Formula	Symmetry	Case	Functional	Remark	Result
Al3GaSb4	Pm	-	DFT-PBEsol	-	shear modulus (Hill average) 28.67 GPa; Young's modulus (Hill average) 72.94 GPa; Poisson's ratio (Hill average) 0.272; Vickers hardness (empirical estimate) 4.329 GPa; longitudinal speed of sound in a polycrystal 4.490 km/s
TiGe3C4	R3m	-	PET-OMat-S (machine-learned potential)	-	shear modulus (Hill average) 93.69 GPa; Young's modulus (Hill average) 234.8 GPa; elastic constant C11 325.7 GPa; elastic constant C12 83.23 GPa; elastic constant C13 66.26 GPa; elastic constant C33 343.3 GPa
half-Heusler CoTiAs	-	-	DFT-r2SCAN	-	shear modulus (Hill average) 99.93 GPa; Young's modulus (Hill average) 252.6 GPa; elastic constant C11 306.1 GPa; elastic constant C12 114.4 GPa; elastic constant C44 102.7 GPa
SnAs2Se4	R-3m	-	rVV10	-	shear modulus (Hill average) 26.64 GPa; Young's modulus (Hill average) 66.67 GPa; elastic constant C11 94.07 GPa; elastic constant C12 28.43 GPa; elastic constant C13 29.38 GPa; elastic constant C33 53.50 GPa
Al6Rh2IrCo2Ru	Pmm2	-	PET-OMat-S (machine-learned potential)	-	shear modulus (Hill average) 112.8 GPa; Young's modulus (Hill average) 282.7 GPa; Poisson's ratio (Hill average) 0.253; longitudinal speed of sound in a polycrystal 6.399 km/s; transverse speed of sound in a polycrystal 3.680 km/s; elastic Debye temperature 518.3 K
Ru3Nb2Al	P4/mmm	-	PET-OMat-S (machine-learned potential)	-	shear modulus (Hill average) 79.59 GPa; Young's modulus (Hill average) 213.1 GPa; elastic constant C11 298.4 GPa; elastic constant C12 187.0 GPa; elastic constant C13 170.3 GPa; elastic constant C33 324.4 GPa
LuLa3Te2SeS	Pm	-	PET-OMAD-S (machine-learned potential)	-	shear modulus (Hill average) 21.83 GPa; Young's modulus (Hill average) 58.74 GPa; highest zone-centre vibration of the computed cell 265.5 cm⁻¹; energy of mixing from La4Te2SeS and Lu4Te2SeS in the P2/m structure 4.582 meV/atom; Poisson's ratio (Hill average) 0.346; longitudinal speed of sound in a polycrystal 3.596 km/s
PtNiCo2La2As4	C222	-	DFT-r2SCAN	doubtful	shear modulus (Hill average) 40.99 GPa; Young's modulus (Hill average) 108.6 GPa; highest zone-centre vibration of the computed cell 245.5 cm⁻¹; Poisson's ratio (Hill average) 0.324; longitudinal speed of sound in a polycrystal 4.289 km/s; transverse speed of sound in a polycrystal 2.187 km/s
Au3Nb	P4/mmm	-	PET-OMat-S (machine-learned potential)	-	shear modulus (Hill average) 36.73 GPa; Young's modulus (Hill average) 101.8 GPa; elastic constant C11 203.1 GPa; elastic constant C12 103.5 GPa; elastic constant C13 132.4 GPa; elastic constant C33 189.5 GPa
CoFe3N4	P-43m	-	PET-OMat-S (machine-learned potential)	-	shear modulus (Hill average) 55.85 GPa; Young's modulus (Hill average) 156.3 GPa; highest zone-centre vibration of the computed cell 616.2 cm⁻¹; energy of mixing from CoN and FeN in the F-43m structure -15.92 meV/atom; Poisson's ratio (Hill average) 0.399; longitudinal speed of sound in a polycrystal 7.326 km/s
HfGeO4 (hafnium germanate)	I41/amd	-	PET-OMat-S (machine-learned potential)	-	shear modulus (Hill average) 86.93 GPa; Young's modulus (Hill average) 228.0 GPa; elastic constant C11 354.5 GPa; elastic constant C12 78.45 GPa; elastic constant C13 134.5 GPa; elastic constant C33 429.4 GPa
Sn4PbSe5	R-3m	-	PET-OMat-S (machine-learned potential)	-	shear modulus (Hill average) 22.71 GPa; Young's modulus (Hill average) 58.63 GPa; elastic constant C11 75.49 GPa; elastic constant C12 25.12 GPa; elastic constant C13 38.89 GPa; elastic constant C33 63.68 GPa
CoNb6	I4/mmm	-	SevenNet-l3i5 (machine-learned potential)	-	shear modulus (Hill average) 23.23 GPa; Young's modulus (Hill average) 66.75 GPa; elastic constant C11 231.5 GPa; elastic constant C12 145.2 GPa; elastic constant C13 146.4 GPa; elastic constant C33 236.4 GPa
Pt3W	Pm-3n	-	EAM (force field)	doubtful: the cell is unstable against strain in DFT	shear modulus (Hill average) 45.22 GPa; Young's modulus (Hill average) 127.6 GPa; elastic constant C11 334.8 GPa; elastic constant C12 190.9 GPa; elastic constant C44 32.84 GPa; Poisson's ratio (Hill average) 0.411
Sn6SiO8	F-43m	-	SevenNet-0 (machine-learned potential)	-	shear modulus (Hill average) 12.91 GPa; Young's modulus (Hill average) 33.11 GPa; elastic constant C11 37.96 GPa; elastic constant C12 19.01 GPa; elastic constant C44 15.89 GPa; Poisson's ratio (Hill average) 0.282
Ti3Co2PdSi3	Amm2	-	MACE-MPA-0 (machine-learned potential)	-	shear modulus (Hill average) 83.29 GPa; Young's modulus (Hill average) 217.3 GPa; Poisson's ratio (Hill average) 0.305; longitudinal speed of sound in a polycrystal 6.955 km/s; transverse speed of sound in a polycrystal 3.686 km/s; elastic Debye temperature 513.7 K
Ga6P4SbAs	C222	on the lattice of In6P4SbAs	DFT-PBEsol	-	shear modulus (Hill average) 31.40 GPa; Young's modulus (Hill average) 62.74 GPa; Poisson's ratio (Hill average) -0.001; longitudinal speed of sound in a polycrystal 4.088 km/s; transverse speed of sound in a polycrystal 2.892 km/s; elastic Debye temperature 310.2 K
La2YLuO6	P21/c	-	DFT-PBEsol	-	shear modulus (Hill average) 67.41 GPa; Young's modulus (Hill average) 175.8 GPa; Poisson's ratio (Hill average) 0.304; longitudinal speed of sound in a polycrystal 5.753 km/s; transverse speed of sound in a polycrystal 3.055 km/s
PdInAu2Sn2	R3m	-	MACE-MPA-0 (machine-learned potential)	-	shear modulus (Hill average) 5.16 GPa; Young's modulus (Hill average) 15.06 GPa; elastic constant C11 74.13 GPa; elastic constant C12 64.80 GPa; elastic constant C13 53.48 GPa; elastic constant C33 67.83 GPa
CuRb2F5	P4/mmm	-	DFT-HSE06	not the ground state	shear modulus (Hill average) 14.66 GPa; Young's modulus (Hill average) 36.91 GPa; elastic constant C11 42.10 GPa; elastic constant C12 6.18 GPa; elastic constant C13 14.09 GPa; elastic constant C33 98.31 GPa
Pd2Ba	P6/mmm	-	PET-OMat-S (machine-learned potential)	-	shear modulus (Hill average) 23.14 GPa; Young's modulus (Hill average) 60.66 GPa; elastic constant C11 111.2 GPa; elastic constant C12 62.93 GPa; elastic constant C13 24.73 GPa; elastic constant C33 66.36 GPa
BiBaRb	P63/mmc	-	DFT-PBEsol	-	shear modulus (Hill average) 14.01 GPa; Young's modulus (Hill average) 34.54 GPa; elastic constant C11 41.44 GPa; elastic constant C12 18.24 GPa; elastic constant C13 9.41 GPa; elastic constant C33 38.37 GPa
Zn3SeTeS	Cc	-	SevenNet-0+D3(BJ) (machine-learned potential)	-	shear modulus (Hill average) 16.56 GPa; Young's modulus (Hill average) 45.57 GPa; highest zone-centre vibration of the computed cell 250.8 cm⁻¹; energy of mixing from Zn3SeTe2 and Zn3SeS2 in the Cc structure 23.26 meV/atom; Poisson's ratio (Hill average) 0.376; longitudinal speed of sound in a polycrystal 4.015 km/s
CuMgP	P4/nmm	-	PET-OMat-S (machine-learned potential)	-	shear modulus (Hill average) 45.51 GPa; Young's modulus (Hill average) 117.3 GPa; elastic constant C11 177.4 GPa; elastic constant C12 26.76 GPa; elastic constant C13 66.73 GPa; elastic constant C33 160.0 GPa